r2SCAN+U run on NiSbO2 in R-3m finished: nearest-neighbour bond length d(Sb–O) = 2.04 angstrom, nearest-neighbour bond length d(Ni–O) = 2.08 angstrom